Simulation summary

L12 FeNi<sub>3</sub> (space group Pm-3m, #221)
functional: DFT-LDA
conventional cell volume: 40.97 Å³
number of atoms in the cell: 4

tetragonal NiO<sub>2</sub> (nickel dioxide) (space group I4<sub>1</sub>/amd, #141)
functional: DFT-LDA
conventional cell volume: 115.9 Å³
number of formula units Z: 4

orthorhombic Nb<sub>2</sub>MoO<sub>8</sub> (space group Cmm2, #35)
functional: PET-OMat-S (machine-learned potential)
conventional cell volume (22 atoms): 321.5 Å³
volume per atom: 14.61 Å³

orthorhombic Cs<sub>2</sub>PbO<sub>3</sub> (space group Cmc2<sub>1</sub>, #36)
functional: PET-MAD-S 1.6 (machine-learned potential)
remark: doubtful
conventional cell volume: 543.4 Å³
number of formula units Z: 4